Computed values

formula, space group, method, cell volume V (Z = 4) [Å³]
ZrSiN2O, "Cc, no. 9", PBE, 313.9